Calculated properties

Ba₂Ga₄SnGe₃ (#115) by r2SCAN -> V_zz at the Ba nucleus 0.11 ×10²¹ V/m², Ba-site field-gradient asymmetry parameter 0.96, magnitude of the Ba quadrupole coupling constant 0.629 MHz, highest Ba NQR frequency 0.360 MHz, V_zz at the Sn nucleus -17.3 ×10²¹ V/m², Sn-site field-gradient asymmetry parameter 0.00
Sc₂Co₃RhSn₂ (#69) by PBEsol -> volume per atom 15.0 Å³/atom
C₁₆H₁₇N₅O₂ (#9) by r2SCAN+rVV10 shifted to the HSE06 gap -> direct absorption edge (α = 1 μm⁻¹) 3.71 eV, computed excess of the optical onset over the energy gap 0.04 eV, direct absorption edge (α = 10 μm⁻¹) 3.73 eV, direct absorption coefficient at 589 nm 0.00 per μm, ideal solar cell efficiency η (thickness L = 0.5 μm, direct absorption) 0.5 %
Cd4HgO5 (C2/m), (100) surface, 9.6 Å film by MACE-MPA-0 (machine-learned potential) -> surface energy σ 1.17 J m⁻²